Computed values

Ag2CdGeTe4 (space group I-4) | PET-MAD-S 1.6 (machine-learned potential) | shear modulus (Hill average): 12.78 GPa | Young's modulus (Hill average): 34.86 GPa | elastic constant C11: 53.26 GPa | elastic constant C12: 38.15 GPa | elastic constant C13: 37.50 GPa | elastic constant C33: 50.48 GPa
HfTi3Al2 (space group P-3m1) | MACE-MPA-0 (machine-learned potential) | shear modulus (Hill average): 82.35 GPa | Young's modulus (Hill average): 205.9 GPa | elastic constant C11: 258.6 GPa | elastic constant C12: 96.93 GPa | elastic constant C13: 69.22 GPa | elastic constant C33: 250.3 GPa
NaLi2P (space group R3m) | PBEsol | shear modulus (Hill average): 18.93 GPa | Young's modulus (Hill average): 45.59 GPa | elastic constant C11: 86.56 GPa | elastic constant C12: 15.75 GPa | elastic constant C13: 1.90 GPa
WCo8 (space group I4/mmm) | MACE-MPA-0 (machine-learned potential) | shear modulus (Hill average): 115.6 GPa | Young's modulus (Hill average): 294.9 GPa | elastic constant C11: 397.7 GPa | elastic constant C12: 89.69 GPa | elastic constant C13: 169.5 GPa | elastic constant C33: 320.8 GPa
ordered Zr0.25Ti0.75S2 (space group R-3m) | rVV10 | shear modulus (Hill average): 16.62 GPa | Young's modulus (Hill average): 43.71 GPa | elastic constant C11: 131.2 GPa | elastic constant C12: 28.85 GPa | elastic constant C13: 12.26 GPa | elastic constant C33: 42.19 GPa
LiMg2AlSe4 (space group I-4) | SevenNet-l3i5 (machine-learned potential) | shear modulus (Hill average): 15.53 GPa | Young's modulus (Hill average): 41.08 GPa | elastic constant C11: 51.04 GPa | elastic constant C12: 33.67 GPa | elastic constant C13: 31.49 GPa | elastic constant C33: 51.98 GPa
PtRhAl2 (space group I4/mmm) | PET-OMat-S (machine-learned potential) | shear modulus (Hill average): 78.99 GPa | Young's modulus (Hill average): 207.9 GPa | elastic constant C11: 275.7 GPa | elastic constant C12: 133.0 GPa | elastic constant C13: 158.1 GPa | elastic constant C33: 244.5 GPa
Ba2Ag2ZnO2S2 (space group I4/mmm) | SevenNet-0+D3(BJ) (machine-learned potential) | shear modulus (Hill average): 30.12 GPa | Young's modulus (Hill average): 78.54 GPa | elastic constant C11: 118.8 GPa | elastic constant C12: 73.79 GPa | elastic constant C13: 46.87 GPa | elastic constant C33: 68.97 GPa
Hf2ZrV3N6 (space group P-62m) | PET-OMat-S (machine-learned potential) | shear modulus (Hill average): 192.2 GPa | Young's modulus (Hill average): 469.4 GPa | elastic constant C11: 535.6 GPa | elastic constant C12: 124.3 GPa | elastic constant C13: 132.3 GPa | elastic constant C33: 690.4 GPa
Mn7Ru (space group Im-3m) | r²SCAN (remark: doubtful) | shear modulus (Hill average): 50.89 GPa | Young's modulus (Hill average): 132.5 GPa | elastic constant C11: 137.2 GPa | elastic constant C12: 98.67 GPa | elastic constant C44: 95.14 GPa | Poisson's ratio (Hill average): 0.302
ordered TiCoCuIn0.5Al0.5 (space group P-4m2) | SevenNet-l3i5 (machine-learned potential) | shear modulus (Hill average): 32.63 GPa | Young's modulus (Hill average): 90.91 GPa | elastic constant C11: 196.1 GPa | elastic constant C12: 84.85 GPa | elastic constant C13: 137.7 GPa | elastic constant C33: 178.2 GPa
Cd2Zn2S3Te (space group R3m) | MACE-MPA-0 (machine-learned potential) | shear modulus (Hill average): 16.30 GPa | Young's modulus (Hill average): 43.76 GPa | elastic constant C11: 66.76 GPa | elastic constant C12: 31.63 GPa | elastic constant C13: 31.83 GPa | elastic constant C33: 97.52 GPa
ScTi7 (space group P-6m2) | PET-OMAD-S (machine-learned potential) | shear modulus (Hill average): 38.35 GPa | Young's modulus (Hill average): 101.8 GPa | highest zone-centre vibration of the computed cell: 252.6 cm⁻¹ | energy of mixing from Ti and Sc in the P63/mmc structure: 40.01 meV/atom | Poisson's ratio (Hill average): 0.327 | longitudinal speed of sound in a polycrystal: 5.731 km/s
Zr8Co2NiPt (space group P422) | EAM (force field) | shear modulus (Hill average): 31.49 GPa | Young's modulus (Hill average): 87.31 GPa | elastic constant C11: 150.7 GPa | elastic constant C12: 130.0 GPa | elastic constant C13: 106.3 GPa | elastic constant C33: 167.9 GPa
ordered BaSi1.25Ge0.75 (space group R3) | PET-OMAD-S (machine-learned potential) | shear modulus (Hill average): 29.78 GPa | Young's modulus (Hill average): 74.39 GPa | highest zone-centre vibration of the computed cell: 360.1 cm⁻¹ | energy of mixing from BaSi2 and BaGe2 in the P4332 structure: 5.271 meV/atom | Poisson's ratio (Hill average): 0.249 | longitudinal speed of sound in a polycrystal: 4.270 km/s
TaW4Mo (space group P-3m1) | MACE-MPA-0 (machine-learned potential) | shear modulus (Hill average): 132.9 GPa | Young's modulus (Hill average): 352.6 GPa | elastic constant C11: 504.5 GPa | elastic constant C12: 241.4 GPa | elastic constant C13: 263.9 GPa | elastic constant C33: 502.3 GPa